Computed values

r²SCAN predicts that PdAg4Zn5 (P4/mmm) has an energy above hull of 31 meV/atom, a cohesive energy of 2.44 eV/atom, a states at Fermi level of 0.27 per eV per atom, an unenhanced Sommerfeld coefficient of 6.4 mJ/(mol K²) and a density of 9.45 g/cm³. r²SCAN predicts that Ag2Au3In (Cmmm) has an energy above hull of 39 meV/atom, a cohesive energy of 3.17 eV/atom, a states at Fermi level of 0.30 per eV per atom, an unenhanced Sommerfeld coefficient of 4.20 mJ/(mol K²), a density of 14.08 g/cm³ and a formation energy with spin-orbit coupling of -0.102 eV/atom. r²SCAN gives Rb2AlTe3O12 (R-3m) an energy above hull of 5 meV/atom, a cohesive energy of 4.08 eV/atom, a states at Fermi level of 0.28 per eV per atom, an unenhanced Sommerfeld coefficient of 12.1 mJ/(mol K²), a density of 5.10 g/cm³ and a formation energy with spin-orbit coupling of -1.516 eV/atom. r²SCAN predicts that Hf3Rh2CuZn3 (P-62m) has an energy above hull of 12 meV/atom, a cohesive energy of 4.82 eV/atom, a states at Fermi level of 0.50 per eV per atom, an unenhanced Sommerfeld coefficient of 10.62 mJ/(mol K²), a density of 11.43 g/cm³ and a formation energy with spin-orbit coupling of -0.569 eV/atom. r²SCAN gives Zr4InGeN2 (P-6m2) an energy above hull of 98 meV/atom, a cohesive energy of 6.08 eV/atom, a states at Fermi level of 0.41 per eV per atom, an unenhanced Sommerfeld coefficient of 7.68 mJ/(mol K²) and a density of 7.22 g/cm³. r²SCAN gives Sc2NiGe2 (C2/m) an energy above hull of 13 meV/atom, a cohesive energy of 4.95 eV/atom, a states at Fermi level of 0.49 per eV per atom, an unenhanced Sommerfeld coefficient of 5.80 mJ/(mol K²) and a density of 5.75 g/cm³. r²SCAN predicts that Mg3RhCu2 (P4/mmm) has an energy above hull of 58 meV/atom, a cohesive energy of 3.28 eV/atom, a states at Fermi level of 0.31 per eV per atom, an unenhanced Sommerfeld coefficient of 4.44 mJ/(mol K²) and a density of 5.56 g/cm³. r2SCAN+rVV10 gives Ba5Bi2AsO (Cmc21) an energy above hull of 93 meV/atom, a cohesive energy of 4.00 eV/atom, a states at Fermi level of 0.25 per eV per atom, an unenhanced Sommerfeld coefficient of 5.22 mJ/(mol K²), a density of 5.59 g/cm³ and a formation energy with spin-orbit coupling of -1.558 eV/atom.